Simulation summary

crystal; space group; functional; result
Ag1 Pd1 Y2; P4/mmm; optPBE-vdW; volume of the conventional unit cell (Z = 1) 91.89 Å³
Li1 Pt1 Ti4; P4/mmm; BEEF-vdW; "conventional cell volume 100.6 Å³; number of formula units Z 1"
C2 Se1 Sn1 Zr4; P-6m2; vdW-DF3-opt2; unit cell volume (Z = 1) 136.7 Å³
Ba2 Cd2 Cu2 S5; C2/m; HISS; "conventional cell volume 511.1 Å³; number of atoms in the cell 22"